DFT results

| Compound | Space group | Method | Voigt–Reuss–Hill shear modulus [GPa] | E_VRH [GPa] | Elastic modulus C11 [GPa] | Elastic modulus C12 [GPa] | Elastic modulus C13 [GPa] | Elastic modulus C33 [GPa] |
|---|---|---|---|---|---|---|---|---|
| MgHg2Zn4O7 | #160 | MACE-MPA-0 (machine-learned potential) | 28.56 | 78.46 | 148.9 | 75.04 | 72.10 | 203.6 |